- VMnI4 in P2/m, monoclinic: r2SCAN+U+rVV10 volume of the conventional unit cell 199.4 Å³, number of formula units Z 1
- Rh2LaSi2N in I4/mmm, tetragonal: r2SCAN+D3(BJ) volume of the conventional unit cell 187.9 Å³, number of atoms in the cell 12
- KH2N in P42/ncm, tetragonal: PET-OMat-S+D3(BJ) (machine-learned potential) volume of the conventional unit cell 199.0 Å³, number of formula units Z 4
- HgCd4O5 in Cm: r²SCAN volume of the conventional unit cell (40 atoms) 550.4 Å³, volume per atom 13.76 Å³
- rock-salt BaSe in Fm-3m, cubic: B3LYP volume of the conventional unit cell 305.4 Å³, number of atoms in the cell 8
- InSc2N in C2/m, monoclinic: r²SCAN volume of the conventional unit cell 136.9 Å³, number of formula units Z 2
- BiGa2SbSe4Te2 in Cm, monoclinic: r2SCAN+D3(BJ) volume of the conventional unit cell 540.6 Å³, number of formula units Z 2
- CaCs6Cl8 in R-3, rhombohedral: r2SCAN+rVV10 volume of the conventional unit cell (hexagonal axes, Z = 3) 1654 Å³
- Al2Mg4Y in Cmmm, orthorhombic: r²SCAN volume of the conventional unit cell 314.7 Å³, number of formula units Z 2
- Ge3Sn2SiN8 in Pm, monoclinic: rev-vdW-DF2 volume of the conventional unit cell 190.2 Å³, number of formula units Z 1, volume per atom 13.59 Å³
- MgCoTi2 in F-43m, cubic: BEEF-vdW (remark: doubtful) volume of the conventional unit cell (16 atoms) 249.4 Å³
- Nb12Zr2Sc in I4/mmm, tetragonal: r²SCAN volume of the conventional unit cell (30 atoms) 576.0 Å³, volume per atom 19.20 Å³
- TaO2F in P4/mmm: GGA-PBEsol volume of the conventional unit cell (4 atoms) 60.61 Å³
- Ir2CaSi2 in P4/nmm, tetragonal: r²SCAN volume of the conventional unit cell (Z = 2) 167.3 Å³, volume per atom 16.73 Å³
- InLiK2As2 in Ibam, orthorhombic: HSEsol volume of the conventional unit cell (24 atoms) 632.6 Å³, volume per atom 26.36 Å³
- MgSnSiO5 in Amm2: GGA-PBE volume of the conventional unit cell (32 atoms) 368.4 Å³